Calculated properties

Formula & Space group & System & Functional & Remark & Result \\
\hline
MgF2 & I41/amd & - & DFT (r2SCAN) & - & gravimetric heat capacity at constant volume (298 K) 0.965 J/(g K) \\
orthorhombic In3 Ir1 & No. 62 & at T = 300 K & DFT (r2SCAN) & - & cubic anharmonicity of the forces at classical thermal amplitudes as a percentage of the harmonic term 20; percentage contribution of four-phonon processes to the scattering of heat-carrying phonons 7; off-diagonal contribution to lattice thermal conductivity in percent 10 \\
tetragonal Cl4 Fr2 I2 Mn1 & No. 139 & +1% equibiaxial strain in (001) & DFT (r2SCAN) & - & calculated bandgap energy 0.40 eV \\
tetragonal La1 Mg1 Nb1 O6 Sr1 & No. 82 & - & DFT (r2SCAN) & - & E_above_hull 1 meV atom⁻¹; cohesion energy 6.41 eV/atom; ρ$_{calc}$ 5.79 g cm⁻³ \\
orthorhombic Ru5 Ta6 V1 & No. 65 & - & DFT (r2SCAN) & - & worst-axis resistivity scaling figure of merit ρ$_{0}$ × λ 21.0 ×10⁻¹⁶ Ω m²; current spin polarization 12 % \\
SbI2 & C2/m & - & rev-vdW-DF2 & - & calculated E$_{g}$ (direct) 0.491 eV \\
tetragonal Ge1 H2 O4 Sr1 & No. 122 & - & hybrid DFT (HSE06) & - & calculated min. direct gap 6.25 eV; calculated E$_{g}$^SOC 6.17 eV \\
Ga(010) on TiO2(101) (anatase structure) & - & - & r²SCAN+rVV10 & - & interlayer distance at the interface 1.96 Å \\
tetragonal Bi$_{2}$O$_{2}$Se(101) grown on cubic Na$_{2}$Se(110) & - & - & r²SCAN+rVV10 with HSE06 band edges & - & valence band discontinuity ΔE$_{v}$ (positive if higher in Bi$_{2}$O$_{2}$Se) -0.23 eV \\
tetragonal O2 Sb2 Se1 & No. 139 & - & DFT (r2SCAN) & has imaginary modes & wavenumber of the most imaginary phonon mode -110 cm^-1 \\
monoclinic K3 O8 Ti1 V2 & No. 12 & - & r²SCAN+U & - & E_above_hull 31 meV atom⁻¹; ρ$_{calc}$ 3.18 g cm⁻³ \\
triclinic Co1 Mo1 N3 Sr1 & No. 2 & - & r²SCAN+rVV10 & - & max. atomic moment 1.96 μ_B; saturation magnetic polarisation J$_{s}$ 0.00 T; energy of the lowest non-ferromagnetic order relative to the ferromagnetic state -88 meV per magnetic atom \\